| Formula | Symmetry | Case | Functional | Work function [eV] |
|---|---|---|---|---|
| Co3Si | Fm-3m | (311) surface | DFT (r2SCAN) | 4.43 |
| PrVGe3 | P63/mmc | (0001) surface, ending in half a plane of V over PrGe3 | DFT (r2SCAN) | 3.67 |
| tetragonal Co₃Pt₅ (110) | P4/mmm, tetragonal | d_slab = 9.5 Å | DFT (r2SCAN) | 5.18 |
| tetragonal ScMg₂Rh (101) | I4/mmm, tetragonal | outermost layer half a layer of Mg, subsurface Sc | DFT (r2SCAN) | 3.45 |